Sr4HfO6 (R-3c) was studied in r2SCAN, where its unit-cell volume (hexagonal axes, Z = 6) equals 1034 Å³.